First-principles data

At the DFT-HSE06 level, Cr2NiPt5 [I4/mmm, #139] shows a N(E) within ~0.2 eV of EF of 0.499 states/eV per atom, a near-EF spin polarization of 37.85 % and a max. atomic spin moment ms of 3.448 Bohr magnetons.
At the DFT-r2SCAN level, Bi3In5O12 [Ia-3d, #230] shows a splitting of the top two valence bands of 0.00 eV.
At the DFT-HSE06 level, the (110) facet of RbK2P [Fm-3m, #225] (slab thickness = 14.0 Å) shows a surface electron affinity of 1.91 eV.
At the r2SCAN+rVV10 level, RuO2(101) on PbF2(110) shows a smallest cross-interface atomic separation of 2.09 Å and a potential step due to the interface dipole of 1.25 eV.
At the r2SCAN+rVV10 level, La5Pt2O12 [C2/m, #12] (remark: the magnetic order is undecided) shows a largest atomic magnetic moment of 0.17 Bohr magnetons, a μ_0M_s of 0.04 T and a lowest energy among non-FM spin configurations, referenced to FM of 0.0 meV per magnetic atom.
According to r2SCAN+rVV10 shifted to the HSE06 gap, CsInIBr [Pm, #6] has a calculated optical absorption onset relative to Eg of 0.41 eV, an optical absorption edge at 10 μm⁻¹ (direct transitions only) of 3.46 eV, a direct optical absorption coefficient α at λ = 589 nm of 0.00 per μm and an ideal solar cell efficiency for a 0.5 μm thick absorber with direct absorption only of 6.9 %.
According to DFT-r2SCAN, RbWAsO6 [P312] has a mean atomic volume of 15.6 Å³ per atom.
According to DFT-r2SCAN, Ag3In [C2/m] has an optical dielectric constant (real part, 633 nm) of -18 and an imaginary relative permittivity (2nk) at 633 nm of 14.
At the DFT (LDA) level, fluorite europous fluoride shows a bulk modulus K of 90 GPa. As measured, it has a bulk modulus of 64.4 GPa (fluorite, 300 K, adiabatic, ultrasonic pulse).
At the DFT-r2SCAN level, YNaSTe [R3m, #160] (lattice parameters set to YInSTe values) shows a lowest zone-centre optic mode frequency (negative when imaginary) of 62.38 cm⁻¹.
According to DFT-r2SCAN, delafossite copper(I) gallium oxide [R-3m, #166] (at T = 300 K) has a κL along a of 23 W m-1 K-1, a lattice thermal conductivity κl in the b direction of 23 W m-1 K-1 and a lattice thermal conductivity κl in the c direction of 43 W m-1 K-1.
At the r2SCAN shifted to the HSE06 gap level, SrCa3Sn2 [Pmc21, #26] shows a calculated optical absorption onset relative to Eg of 0.36 eV, an optical absorption edge at 10 μm⁻¹ (direct transitions only) of 1.51 eV, a direct optical absorption coefficient α at λ = 589 nm of 69 per μm and an ideal solar cell efficiency for a 0.5 μm thick absorber with direct absorption only of 14.6 %.
According to HSE06+SOC, holes in SrCaSb [I4/mmm, #139] has a 600 K Seebeck coefficient when doped to 1e+18 carriers per cubic centimeter of -107 uV/K, a 600 K Seebeck coefficient when doped to 1e+19 carriers per cubic centimeter of 486 uV/K, a 600 K Seebeck coefficient when doped to 1e+20 carriers per cubic centimeter of 321 uV/K and a 600 K Seebeck coefficient when doped to 1e+21 carriers per cubic centimeter of 124 uV/K.
At the r2SCAN+U+rVV10 level, KNiBr3 [Pnma] shows a b-axis hole effective mass of 0.72 m₀.
According to DFT-r2SCAN, MgZr6Rh5 [Immm] has a heat of formation of -0.65 eV atom⁻¹.
According to r2SCAN+rVV10, Pb2HgO2I2 [C2/m] (at 600 K) has a phononic part of the thermal conductivity of 0.70 W m-1 K-1, a phonon thermal conductivity of the isotopically pure crystal of 0.70 W m-1 K-1, a κL at 100 nm grain size of 0.63 W m-1 K-1, a lattice heat diffusivity of 0.44 mm²/s, a CV/V of 1.58 MJ/(m³ K) and a heat-capacity-weighted relative anharmonic linewidth (% of phonon frequency) of 7.9.
At the DFT-PBEsol level, SrCa2LaIr [P4/mmm, #123] shows a N(E) within ~0.4 eV of EF of 0.740 states/eV per atom.
At the DD-r2SCANH level, CaCO3 (calcium carbonate) [Cc, #9] shows a calculated bandgap energy of 9.40 eV.
According to DFT-r2SCAN, a dilute As dopant in orthorhombic copper germanium selenide [Imm2, #44] (remark: it replaces Se) has a solution energy referenced to the solute chemical potential at saturation of 0.03 eV and a relaxation volume ΔV_rel of -3.3 Å³ per solute atom.
According to derived from G0W0@HSE06, BaSe3 (barium triselenide) [P-421m, #113] has a band gap increase from HSE06 to G0W0 of 0.57 eV.
According to DFT-r2SCAN, the (100) facet of Zr9Co7In14 [Fm-3m, #225] (outermost layer half a layer of In, subsurface Co) has an outward relaxation of surface In atoms relative to the slab center of -0.12 Å.
At the r2SCAN+U level, Ca3Ti5O12 [C2/c] shows an E_above_hull of 9 meV per atom and a ρ of 3.67 g/cm^3.
At the DFT-r2SCAN level, ZrNbB4 [Immm, #71] shows a plasma frequency of 6.70 eV, an RMS Fermi velocity of 8.34 ×10⁵ m/s, a ρ0 × λ of 9.61 ×10⁻¹⁶ Ω m², a lowest Drude plasma frequency of 6.24 eV, a Drude plasma energy (maximum over directions) of 7.12 eV and a resistivity scaling figure of merit ρλ for the best axis of 8.88 ×10⁻¹⁶ Ω m².
According to r2SCAN with HSE06 band edges, interstitial H (H_i) in 2H-copper aluminum dioxide [P63/mmc, #194] has a transition level ε(-1/0) measured from the VBM of 2.46 eV and a transition level ε(-1/0) measured down from the CBM of 1.03 eV.